Computed values

crystal & space group & functional & volume of the unit cell (hexagonal axes) [Å³] & number of atoms in the cell \\
\hline
MgAu4S6 & R-3m & PBE & 877.5 & 33 \\